Simulation summary

Within GGA-PBEsol, Br4 Cl2 In1 Li2 Rb1 (space group P$\bar{1}$) is found to have a volume of the conventional unit cell of 302.5 Å³ and a number of atoms in the cell of 10.